When TaPd2Pt [P4/mmm] is calculated with r2SCAN, the unit cell volume is 61.62 Å³ and the number of atoms in the cell is 4. When Zn2ZrN2 [P-3m1] is calculated with HISS, the unit cell volume is 63.10 Å³ and the number of formula units Z is 1. When Sr6HfO8 [Fm-3m] is calculated with PBEsol, the unit cell volume is 1019 Å³ and the number of atoms in the cell is 60. When Ta3MoSi2 [Fmm2] is calculated with PBEsol, the unit cell volume is 370.4 Å³ and the number of atoms in the cell is 24. When Ga3PAs2 [Pmn21] is calculated with PET-MAD-S 1.6+D3(BJ) (machine-learned potential), the unit cell volume (12 atoms) is 258.7 Å³. When HfTa3N4 [Pmmm] is calculated with PBEsol, the unit cell volume (Z = 1) is 85.42 Å³ and the volume per atom is 10.68 Å³. When inverse spinel iron orthotitanate [Imma] is calculated with revPBE, the unit cell volume is 310.5 Å³ and the number of atoms in the cell is 28. When LiFe3O5 [P21] is calculated with r2SCAN+U, the unit cell volume is 235.6 Å³ and the number of formula units Z is 2. When Zn7S5Se2 [I-4m2] is calculated with PBEsol, the unit cell volume is 563.0 Å³, the number of formula units Z is 2 and the volume per atom is 20.11 Å³. We ran Stillinger-Weber (force field) on Cd2Zn2SeS3 [Fmm2] and found that its unit cell volume is 736.2 Å³ and its number of atoms in the cell is 32. When SnC (tin carbide) [P63mc] is calculated with PBEsol, the unit cell volume (Z = 4) is 126.9 Å³. We ran r2SCAN on CaZnGe [P-6m2] and found that its unit cell volume is 196.4 Å³ and its number of formula units Z is 3. We ran SevenNet-0 (machine-learned potential) on ZrPd6Au2 [C2/m] and found that its unit cell volume (Z = 2) is 295.2 Å³. We ran r2SCAN on CaYIO6 [P-31c] and found that its unit cell volume (18 atoms) is 252.7 Å³. When NbRh [P2/m] is calculated with PET-OMat-S (machine-learned potential), the unit cell volume is 96.28 Å³, the number of atoms in the cell is 6 and the volume per atom is 16.05 Å³. When TiIr2NiSi4 [Pm] is calculated with PET-OMat-S (machine-learned potential), the unit cell volume (8 atoms) is 113.0 Å³. When RbY2CsS4 [P-6m2] is calculated with PBEsol, the unit cell volume is 217.1 Å³ and the number of formula units Z is 1. We ran optB88-vdW on Sn2ZrSe6 [R-3] and found that its unit cell volume (hexagonal axes) is 737.2 Å³ and its number of atoms in the cell is 27. We ran MACE-MPA-0 (machine-learned potential) on Ir5Al4Ge [P4/mmm] and found that its unit cell volume is 138.9 Å³ and its number of atoms in the cell is 10. When ordered In0.2Ga0.8N [Imm2] is calculated with PET-OMAD-S (machine-learned potential), the unit cell volume (20 atoms) is 242.5 Å³ and the volume per atom is 12.13 Å³. We ran r2SCAN on K2Te [Fm-3m] and found that its unit cell volume (Z = 4) is 548.5 Å³. We ran MACE-MPA-0 (machine-learned potential) on TiN (titanium nitride) [P63/mmc] and found that its unit cell volume is 37.71 Å³ and its number of atoms in the cell is 4. We ran PBE on ordered Ta0.5Nb0.5N [Pmm2] and found that its unit cell volume (4 atoms) is 43.51 Å³ and its volume per atom is 10.88 Å³. We ran PBEsol on KHS [P21/m] and found that its unit cell volume is 132.3 Å³ and its number of atoms in the cell is 6. We ran PBEsol on InGaBP3 [P3m1] and found that its unit cell volume is 112.5 Å³ and its number of atoms in the cell is 6. When Al3BN4 [Cm] is calculated with PET-OMat-S (machine-learned potential), the unit cell volume is 151.4 Å³ and the number of atoms in the cell is 16. When HgSb3 [Pm-3m] is calculated with LDA, the unit cell volume (4 atoms) is 101.4 Å³. When Mg5BeS3Se3 [P3m1] is calculated with PBEsol, the unit cell volume is 273.5 Å³ and the number of atoms in the cell is 12. When PdO2 (palladium dioxide) [Fm-3m] is calculated with PBEsol, the unit cell volume is 120.5 Å³ and the number of formula units Z is 4. When CuTiS2 [R3m] is calculated with r2SCAN, the unit cell volume (hexagonal axes, 12 atoms) is 196.4 Å³ and the volume per atom is 16.37 Å³. When NaAlSn5 [Cmc21] is calculated with r2SCAN+rVV10, the unit cell volume (28 atoms) is 855.4 Å³. When In2GaAlO6 [R3] is calculated with PBE, the unit cell volume (hexagonal axes, 30 atoms) is 331.2 Å³.